{"formula": "double perovskite LiLa2SbO6", "case": "for T = 300 K", "xc": "r²SCAN", "phonon thermal conductivity along the a axis [W/m·K]": 2.9, "κ_lat (b axis) [W/m·K]": 2.0, "lattice thermal conductivity κl in the c direction [W/m·K]": 2.7}